Computed values

crystal & space group & method & distance to the next valence band of its spin [eV] \\
\hline
triclinic NiO$_{10}$U$_{3}$ & P-1 & r2SCAN+U & 0.00 \\